Computed values

Mg3Ag4Ga (I4/mmm)
functional: r²SCAN
ΔE_f: -0.2 eV/atom

BaCu(TeO3)2 (C2/c)
functional: r2SCAN+U
ΔE_f: -1.6 eV/atom

dhcp Al (P63/mmc)
functional: r²SCAN
ΔE_f: 0.0 eV/atom

Rb3Bi2InS6 (C2/m)
functional: r2SCAN+rVV10
ΔE_f: -1.0 eV/atom

Dy2MnPdO6 (P21/c)
functional: r2SCAN+U
ΔE_f: -2.7 eV/atom

MoNb2CN2 (I4/mmm)
functional: r²SCAN
ΔE_f: -0.7 eV/atom

TlCr2OsO8 (Cmmm)
functional: r2SCAN+U
ΔE_f: -1.5 eV/atom

Y8Zn (I4/mmm)
functional: r²SCAN
ΔE_f: 0.1 eV/atom